DFT results

Compound & Symmetry & Method & Vibrational free energy (50 K) [meV/atom] & Vibrational free energy (100 K) [meV/atom] & Vibrational free energy (200 K) [meV/atom] & Vibrational free energy (298 K) [meV/atom] & Vibrational free energy (600 K) [meV/atom] & Vibrational free energy (1000 K) [meV/atom] \\
\hline
La3SbO4Cl4 & No. 25 & r²SCAN & 41 & 38 & 23 & -2 & -121 & -336 \\